NdO2H2Cl [P21/m, monoclinic] / r2SCAN / max. polar LO freq. 3770 1/cm